Computed values

Within DFT (r2SCAN), Pb2Zn3(PO4)2(TeO3)2 [P21/c] is found to have a nearest-neighbour P–O distance of 1.53 Å, a nearest-neighbour Te–O distance of 1.90 Å, a nearest-neighbour Zn–O distance of 1.93 Å and a nearest-neighbour Pb–O distance of 2.44 Å.